formula  symmetry  theory  result
C1 Sn2 Zr2  P-3m1  r²SCAN  unit-cell volume (5 atoms) 100.9 Å³
P2 Sn1 Sr2  Cmc21  HSE  volume of the unit cell (20 atoms) 551.1 Å³
TiTa2  I4/mmm  PBEsol+SOC  unit cell volume 103.2 Å³; number of atoms in the cell 6
Pd3H4  P-43m  r²SCAN  unit cell volume 67.27 Å³; number of formula units Z 1; volume per atom 9.610 Å³
Ca2 Mg1 Te3  Cc  r2SCAN-L  cell volume 956.9 Å³; number of atoms in the cell 24
Co1 S2 Zn1  Cm  GGA-PBEsol  cell volume 140.0 Å³; number of atoms in the cell 8; volume per atom 17.50 Å³
As1 P2 Ta3  P-6m2  mBEEF  cell volume (Z = 1) 95.03 Å³
Pd1 Ta4 V1  Amm2  SOGGA  unit cell volume (Z = 2) 195.0 Å³
Cd1 Sb2  Pa-3  TPSS  unit cell volume (12 atoms) 347.8 Å³; volume per atom 28.98 Å³
PbGe  Pmma  optB88-vdW  unit cell volume 133.6 Å³; number of formula units Z 2
CsCl-type NH4F  -  r2SCAN+rVV10  unit-cell volume 34.02 Å³; number of atoms in the cell 6
As1 Cs2 Mg4 Na2 Sb3  I4mm  GGA-PBEsol  conventional cell volume 770.8 Å³; number of formula units Z 2; volume per atom 32.12 Å³
Fe1 Ir1 V6  Pm-3  r²SCAN  volume of the conventional unit cell (Z = 1) 104.3 Å³
BaCa3Se4  Imma  PET-OMAD-S (machine-learned potential)  conventional cell volume 900.6 Å³; number of formula units Z 4; volume per atom 28.14 Å³
Ca4 In5 Pt2  P2/m  r²SCAN  unit cell volume 280.6 Å³; number of formula units Z 1
La4 N2 O3  C2/m  r²SCAN  unit cell volume 347.2 Å³; number of atoms in the cell 18
Bi1 In1 S2  C2/c  r2SCAN+rVV10  cell volume V (16 atoms) 399.5 Å³; volume per atom 24.97 Å³
Hf1 Ni2 O5  P-1  r2SCAN+U  cell volume V 186.2 Å³; number of atoms in the cell 16
Fe1 Ru3 Sc4  I4/mmm  r²SCAN  unit cell volume 264.5 Å³; number of formula units Z 2; volume per atom 16.53 Å³
Au  -  EAM (force field)  unit-cell volume (4 atoms) 67.42 Å³; volume per atom 16.86 Å³
Al1 Cu1 Hg2 S4  I-4  HSE  unit cell volume (Z = 2) 351.6 Å³; volume per atom 21.98 Å³
famatinite Cu3SbS4  -  PET-MAD-S 1.6 (machine-learned potential)  unit-cell volume 309.7 Å³; number of formula units Z 2
YF3  Fm-3m  GGA-PBEsol  cell volume V (Z = 4) 166.1 Å³
Hf2 Nb1 O8 Zr1  Amm2  GGA-PBEsol  conventional cell volume 258.8 Å³; number of atoms in the cell 24